Computed values

## Nd(HF)(BF4)2F (P21/m), fluorine 1s core state, reference: LiF, in space group 225
DFT-r2SCAN results
binding energy shift ΔEB: 1.16 eV
core-level shift excluding final-state screening: 1.01 eV
core-level shift due to final-state effects: 0.15 eV